DFT results

Co₂PBr [P6̄m2, #187] / DFT (PBE) / unit-cell volume (Z = 1): 57.93 Å³
UIn intermetallic [P4/mmm, #123] / hybrid DFT (HSE06) (remark: doubtful: it relaxed to a cell whose proportions differ from the given one's by over 8%) / unit-cell volume (2 atoms): 48.72 Å³